Simulation summary

crystal & symmetry & theory & result \\
\hline
rubidium nickel tribromide & P6$_3$/mmc & r²SCAN+U+rVV10 & electron effective mass for density of states calculations 11 m₀; N$_C$ (300 K) 9.2e+20 cm⁻³; energy distance to the next-lowest conduction band with the same spin orientation 0.00 eV; hole effective mass 2.4 m₀; density of states effective mass of holes 7.3 m₀; N$_V$ (300 K) 4.9e+20 cm⁻³ \\
KBa2P5O15 & Pc & r²SCAN & electron effective mass for density of states calculations 0.53 m₀; N$_C$ (300 K) 9.8e+18 cm⁻³; energy separation between the two lowest conduction bands 0.92 eV; hole effective mass 31 m₀; density of states effective mass of holes 13 m₀; N$_V$ (300 K) 1.1e+21 cm⁻³ \\
CsCoScCl$_6$ & C2 & r²SCAN+U+rVV10 & electron effective mass for density of states calculations 9.2 m₀; N$_C$ (300 K) 7e+20 cm⁻³; energy distance to the next-lowest conduction band with the same spin orientation 0.50 eV; E$_{CBM}$(opposite spin) − E$_{CBM}$ 0.62 eV; hole effective mass 7.1 m₀; density of states effective mass of holes 5.2 m₀ \\
MnCr2Se4 & C2/m & r²SCAN & electron effective mass for density of states calculations 4.3 m₀; N$_C$ (300 K) 2.3e+20 cm⁻³; energy distance to the next-lowest conduction band with the same spin orientation 0.12 eV; hole effective mass 0.73 m₀; density of states effective mass of holes 0.87 m₀; N$_V$ (300 K) 2e+19 cm⁻³ \\
C$_8$H$_{12}$N$_2$S$_4$ & P2$_1$/c & r²SCAN+rVV10 & electron effective mass for density of states calculations 4.6 m₀; N$_C$ (300 K) 2.5e+20 cm⁻³; energy separation between the two lowest conduction bands 0.00 eV; hole effective mass 6.3 m₀; density of states effective mass of holes 8.9 m₀; N$_V$ (300 K) 6.6e+20 cm⁻³ \\
PbSnCl4 & P21/c & r²SCAN+rVV10 & electron effective mass for density of states calculations 2.4 m₀; N$_C$ (300 K) 9.1e+19 cm⁻³; energy separation between the two lowest conduction bands 0.00 eV; hole effective mass 0.67 m₀; density of states effective mass of holes 0.66 m₀; N$_V$ (300 K) 1.3e+19 cm⁻³ \\
Tl2TeCl6 & Fm-3m & r²SCAN+rVV10 & electron effective mass for density of states calculations 1.4 m₀; N$_C$ (300 K) 4.2e+19 cm⁻³; energy separation between the two lowest conduction bands 0.97 eV; hole effective mass 2.8 m₀; density of states effective mass of holes 9.6 m₀; N$_V$ (300 K) 7.5e+20 cm⁻³ \\
AuBr$_{2}$ClCs & I4/mmm & r²SCAN+rVV10 & electron effective mass for density of states calculations 1.4 m₀; N$_C$ (300 K) 4.2e+19 cm⁻³; energy separation between the two lowest conduction bands 2.71 eV; hole effective mass 0.17 m₀; density of states effective mass of holes 0.75 m₀; N$_V$ (300 K) 1.6e+19 cm⁻³ \\
KCrZrS$_4$ & Pm & r²SCAN & electron effective mass for density of states calculations 2.9 m₀; N$_C$ (300 K) 1.2e+20 cm⁻³; energy distance to the next-lowest conduction band with the same spin orientation 0.04 eV; hole effective mass 0.91 m₀; density of states effective mass of holes 2.1 m₀; N$_V$ (300 K) 7.7e+19 cm⁻³ \\
LiTiO$_2$ & Fddd & r²SCAN+U & electron effective mass for density of states calculations 0.98 m₀; N$_C$ (300 K) 2.4e+19 cm⁻³; energy distance to the next-lowest conduction band with the same spin orientation 0.59 eV; hole effective mass 3.5 m₀; density of states effective mass of holes 10 m₀; N$_V$ (300 K) 7.9e+20 cm⁻³ \\
CuZn2InSe4 & I-42m & r²SCAN & electron effective mass for density of states calculations 0.092 m₀; N$_C$ (300 K) 7e+17 cm⁻³; energy separation between the two lowest conduction bands 1.75 eV; hole effective mass 0.83 m₀; density of states effective mass of holes 1.8 m₀; N$_V$ (300 K) 6.1e+19 cm⁻³ \\
Sr3MoO6 & P1 & r²SCAN & electron effective mass for density of states calculations 2.5 m₀; N$_C$ (300 K) 1e+20 cm⁻³; energy separation between the two lowest conduction bands 0.05 eV; density of states effective mass of holes 12 m₀; N$_V$ (300 K) 1.1e+21 cm⁻³; energy separation between the two highest valence bands 0.06 eV \\